Simulation summary

triclinic C$_{10}$H$_{6}$Cl$_{4}$GaNSe$_{2}$ (P$\bar{1}$, no. 2)
functional: r²SCAN + SOC
r²SCAN energy gap with spin-orbit interaction: 1.25 eV

cubic Cs$_{2}$KEuCl$_{6}$ (Fm$\bar{3}$m, no. 225)
functional: r²SCAN+rVV10 shifted to the HSE06 gap
optical absorption edge at 10 μm⁻¹ (direct transitions only): 4.49 eV
linear absorption coefficient (direct transitions, 589 nm): 0.00 per μm
photovoltaic efficiency limit of a 0.5 μm film from direct optical transitions: 5.8 %

trigonal BaCaCu$_{2}$As$_{2}$ (P$\bar{3}$m1, no. 164)
functional: DFT-r2SCAN
real part of the dielectric constant at a wavelength of 633 nm: 17
ε″(633 nm): 14

orthorhombic Y$_{2}$ScZrSb$_{2}$ (Immm, no. 71)
functional: r²SCAN+rVV10
formation energy: -1.0 eV atom⁻¹

monoclinic Rb$_{2}$PrHoO$_{4}$ (P2/m, no. 10)
functional: DFT-r2SCAN
electron DOS mass m$_{de}$: 0.63 m0
effective density of states at the conduction band edge at 300 K: 1.3e+19 cm⁻³
splitting between the lowest and second-lowest conduction bands: 0.23 eV

Ba2MoF8 (C2/m)
functional: DFT-HSE06
theoretical lowest direct bandgap: 2.31 eV

hexagonal UPH (P$\bar{6}$m2, no. 187)
functional: DFT-r2SCAN
ε$_{2}$^inter(0.5 eV): 14
ε$_{2}$^inter(0.75 eV): 10
ε$_{2}$^inter(1 eV): 8.1
ε$_{2}$^inter(1.25 eV): 8.5
ε$_{2}$^inter(1.5 eV): 7.6
ε$_{2}$^inter(2 eV): 13

hexagonal Tb$_{3}$Ni$_{13}$B$_{2}$ (P6/mmm, no. 191)
functional: DFT-r2SCAN
total magnetic moment μ$_{tot}$ excluding 4f electrons: 0.00 μB per formula unit

monoclinic Cu$_{2}$HgGeTeSe$_{3}$ (Cm, no. 8), temperature: 300 K
functional: r²SCAN+rVV10
lattice thermal conductivity (k$_{L}$): 1.6 W/(m·K)
isotopically pure κ$_{ph}$: 1.6 W/(m·K)
κ$_{ph}$ with boundary scattering for 100 nm grains: 1.0 W/(m·K)
lattice thermal diffusivity α$_{L}$: 0.96 mm²/s
isochoric volumetric heat capacity: 1.64 MJ/(m³ K)
specific-heat-weighted anharmonic phonon linewidth in percent of frequency: 3.7

RhSbSe (P213)
functional: DFT-r2SCAN
bulk modulus: 123 GPa

Nb2MoO8 (Cmm2)
functional: HSE06+BSE
binding energy E$_{bind}$ of the lowest momentum-direct exciton: 0.604 eV

orthorhombic CaTa$_{2}$O$_{6}$, temperature: 300 K
functional: DFT-r2SCAN
lattice thermal conductivity (k$_{L}$): 6.0 W/(m·K)
isotopically pure κ$_{ph}$: 6.0 W/(m·K)
κ$_{ph}$ with boundary scattering for 100 nm grains: 4.5 W/(m·K)
lattice thermal diffusivity α$_{L}$: 2.4 mm²/s
isochoric volumetric heat capacity: 2.54 MJ/(m³ K)
specific-heat-weighted anharmonic phonon linewidth in percent of frequency: 2.0